Simulation summary

- Na2KPO3S (#8): r2SCAN m*_DOS (electrons) 0.43 m_0, effective conduction band density of states (300 K) 7.2e+18 per cm³, splitting between the lowest and second-lowest conduction bands 1.77 eV, mh 5.1 m_0, hole DOS effective mass 14 m_0, hole effective density of states (Nv) at room temperature 1.3e+21 per cm³
- LiEu2IrO6 (P21/c): r2SCAN enthalpy of formation -2.28 eV atom⁻¹
- ordered AgInSe1.5S0.5 (#6): r2SCAN mean atomic volume 27.5 Å^3/atom
- GeBSe4 (#88): r2SCAN+rVV10 quadrupole asymmetry parameter for selenium 0.77
- W5TaTi2 (#12), +1.5% biaxial strain in the (001) plane: PBEsol mean atomic volume 16.0 Å^3/atom
- CuScTe2 (R3m): HSE06 + SOC undoped thermopower S at room temperature with relaxation time inversely proportional to the DOS 632 μV/K, undoped thermopower S at 600 K with relaxation time inversely proportional to the DOS 334 μV/K, undoped thermopower S at 900 K with relaxation time inversely proportional to the DOS 238 μV/K
- K2Cd(SeO3)2 (R-3m), self-trapped electron: r2SCAN polaron binding energy 1.00 eV, energy level below the conduction band minimum 3.64 eV, distortion energy E_dist 2.64 eV
- Mo3Te2Se2S2 (#156): HSE06 + SOC thermoelectric power of the undoped crystal parallel to the a axis at room temperature 22 μV/K, thermoelectric power of the undoped crystal parallel to the a axis at 600 K 15 μV/K, thermoelectric power of the undoped crystal parallel to the a axis at 900 K 5 μV/K
- HgP2 (#33): r2SCAN VB1–VB2 splitting 0.13 eV
- Ga4NP2As (#6), neutral antisite gallium on the phosphorus sublattice (site 2 of 2), 32-atom cell, from the pure elements: HSE06 E_form 2.64 eV
- Ga4Co5Fe (#123): r2SCAN, for the best-conducting or the mean polarisation (remark: above a zero of ε1 at 1.05 eV that is too damped to count) lowest plasmon energy (best-conducting or mean polarization) 18.01 eV
- TmH3 (#194): PBEsol computed Eg 0.00 eV
- Sn2GaAu2 (#36), -1.2% uniaxial strain along [010]: r2SCAN electronic density of states near the Fermi level (within about 0.2 eV) 0.245 states/eV per atom, strain energy 0.685 meV atom⁻¹, σ (uniaxial, tension positive) -0.816 GPa
- Au5CuSc6 (#65): r2SCAN C44 45.3 GPa, C55 56.1 GPa, C66 30.6 GPa
- PtBiSbO6 (#163): r2SCAN Pugh ratio (K/G) 2.37, longitudinal speed of sound 5.29 km/s, transverse sound velocity 2.75 km/s, average speed of sound 3.08 km/s, Debye temperature 386 K, minimal lattice thermal conductivity (k_min) 1.1 W m-1 K-1
- Bi2Mo3O12 (P21/c), interstitial Mo: r2SCAN with HSE06 band edges (remark: further charges may be stable) emission linewidth at room temperature for electron capture by the +6 charge state 0.55 eV
- MgYLa2 (#139): r2SCAN C11 56.7 GPa, C12 10.5 GPa, C13 25.3 GPa, C33 41.9 GPa, C44 34.5 GPa, C66 21.9 GPa
- Ga5CoU (#123), (112) slab: r2SCAN specific surface energy 1.42 J/m2
- Ga2NiHf6 (#189): MS2 electronic density of states near the Fermi level (within about 0.2 eV) 1.032 states/eV per atom
- Cu2TiP (#141): r2SCAN superconducting gap Δ 0.14 meV, relative spread of the superconducting gap 160 %, London length λL 76 nm, coherence length in the superconducting state 310 nm, γ (with electron-phonon mass enhancement) 7.3 mJ/(K² mol of formula units), density of states at the Fermi level for both spins 0.53 per eV per atom
- Y5SbTe5 (C2/m), (010) surface, ending in Y5SbTe5 over Y5SbTe5: r2SCAN+rVV10 vacuum work function 3.38 eV
- Ag5PtLa6 (#65), (001) slab, terminated by 3 Ag over 3 La and, on the other side, terminated by 3 La over PtAg2: r2SCAN mean specific surface energy 0.96 J/m2, average tensile surface stress (τ11 + τ22)/2 0.5 N/m
- HoPS (#62), at 600 K: r2SCAN median velocity of phonons carrying heat along the best-conducting direction 1.8 km/s, median lifetime of phonons carrying heat along the best-conducting direction 5.5 ps
- Ag4Cu5O10 (C2/m): r2SCAN+DMFT at 600 K, paramagnetic largest DMFT instantaneous on-site magnetic moment (z component) 1.01 μ_B
- amorphous As0.18S0.82: r2SCAN+rVV10 (remark: a learned potential made the glass; this method failed its lab check; its conductivities tend to be low) thermal conductivity (Allen-Feldman, 600 K) 0.158 W m-1 K-1
- Al6CuSi2 (#189): r2SCAN average Bader charge of Cu -3.37 e, average Bader charge of Al 1.42 e, average Bader charge of Si -2.57 e
- LaIrF7 (P21/c): r2SCAN m*_DOS (electrons) 36 m_0, effective conduction band density of states (300 K) 5.5e+21 per cm³, energy distance to the next-lowest conduction band with the same spin orientation 0.00 eV, mh 24 m_0, hole DOS effective mass 18 m_0, hole effective density of states (Nv) at room temperature 1.9e+21 per cm³
- AlLiPdSc (#119): HSE06 bulk modulus B0 96 GPa
- Ni3MgCa4Si8O24 (#5): r2SCAN+U b-axis hole effective mass 10 m_0, m*h,∥c 12 m_0, effective mass of holes normal to the (100) plane 24 m_0
- GaCd2AgSe4 (#6), electron carriers: HSE06 + SOC Seebeck coefficient (1e+18 cm⁻³ doping, 300 K) -53 μV/K, Seebeck coefficient (1e+19 cm⁻³ doping, 300 K) -97 μV/K, Seebeck coefficient (1e+20 cm⁻³ doping, 300 K) -21 μV/K
- Ti2HfSe6 (#12), -2.4% biaxial strain in the (001) plane: HSE06 (remark: doubtful) computed minimum vertical band gap 0.642 eV
- Fe3Te (#129): PBEsol mean atomic volume 15.4 Å^3/atom